First-principles data

δ-CMo | PBEsol | conventional cell volume (8 atoms) 81.14 Å³ | volume per atom 10.14 Å³
Be2HgMgTe4 [P3m1, #156] | PBEsol | conventional cell volume (8 atoms) 220.6 Å³
wurtzite CdO | PBE | unit cell volume (4 atoms) 68.76 Å³
MgPb4SSe2Te2 [I4mm, #107] | HSE06 | cell volume 600.3 Å³ | number of formula units Z 2 | volume per atom 30.01 Å³
rocksalt CuO | r2SCAN-L | cell volume V 74.82 Å³ | number of formula units Z 4
Pb3O2Br2 [Pnma] | r2SCAN+rVV10 | unit-cell volume 703.4 Å³ | number of formula units Z 4
SbScZnZr5 [Pmm2, #25] | r2SCAN+rVV10 | volume of the unit cell 170.7 Å³ | number of atoms in the cell 8 | volume per atom 21.34 Å³
BaGaSi [P63/mmc] | r²SCAN | unit cell volume 320.5 Å³ | number of formula units Z 4
Au6Cu5Zn [Immm, #71] | r²SCAN | conventional cell volume (24 atoms) 352.6 Å³ | volume per atom 14.69 Å³
BeSe2Zn [I-42d, #122] | PET-OMAD-S (machine-learned potential) | conventional cell volume (Z = 4) 310.6 Å³
HfMoO5 [Pm, #6] | PBEsol | unit-cell volume 93.97 Å³ | number of formula units Z 1
AlAsGaP [I212121, #24] | SevenNet-0 (machine-learned potential) | cell volume V 354.7 Å³ | number of atoms in the cell 16 | volume per atom 22.17 Å³
La3NiO4 [P3m1, #156] | r²SCAN | unit cell volume 1190 Å³ | number of formula units Z 9 | volume per atom 16.53 Å³
As2Nb3P2Ta [Pmm2, #25] | PBEsol | unit-cell volume 130.7 Å³ | number of formula units Z 1
6R-CaGe2 | r²SCAN | volume of the conventional unit cell (hexagonal axes, Z = 6) 421.6 Å³ | volume per atom 23.42 Å³
Sn3Te [P4/mmm, #123] | r²SCAN | volume of the unit cell (4 atoms) 120.2 Å³
Ga3S2Te2 [C2/m, #12] | r2SCAN+rVV10 | cell volume 311.4 Å³ | number of formula units Z 2 | volume per atom 22.24 Å³
cubic Laves phase V2Zr | TPSS | unit-cell volume (Z = 8) 387.5 Å³
CuO7Y4 [C2/m, #12] | r²SCAN | cell volume V 309.1 Å³ | number of atoms in the cell 24 | volume per atom 12.88 Å³
Rb2KPdCl4F2 [C2/m] | PBEsol | unit-cell volume 498.3 Å³ | number of atoms in the cell 20 | volume per atom 24.92 Å³
Ge2O8SiSn [P1, #1] | MACE-MPA-0 (machine-learned potential) | unit-cell volume 217.1 Å³ | number of atoms in the cell 12
Hf2CuAl3 [P63/mmc] | r²SCAN | unit cell volume 196.9 Å³ | number of atoms in the cell 12 | volume per atom 16.41 Å³
AgSrZn [P-6m2, #187] | PBEsol | volume of the unit cell (3 atoms) 75.12 Å³ | volume per atom 25.04 Å³
BaNiPt2 [R-3m, #166] | LDA | unit cell volume (hexagonal axes, Z = 3) 263.6 Å³
As2Ga3P [P3m1, #156] | PBEsol | unit cell volume 130.7 Å³ | number of atoms in the cell 6
Na2CdSiSe4 [I-42m] | r²SCAN | unit-cell volume 383.8 Å³ | number of formula units Z 2
BGaO4Sn [Pnma, #62] | r²SCAN | volume of the conventional unit cell (28 atoms) 338.5 Å³
Ba2MgF6 [I4/mmm] | vdW-DF2 | conventional cell volume (Z = 2) 282.6 Å³
NaBa7Ta16O48 [P-31m] | r2SCANh | cell volume 1115 Å³ | number of formula units Z 1
Ba4Bi2O [I4mm, #107] | HSE06 | cell volume V 527.9 Å³ | number of atoms in the cell 14 | volume per atom 37.71 Å³
IrZn6 [Cmmm, #65] | r²SCAN | conventional cell volume 207.6 Å³ | number of formula units Z 2
Si7Sn [P-43m, #215] | PBEsol | unit cell volume 175.7 Å³ | number of formula units Z 1 | volume per atom 21.97 Å³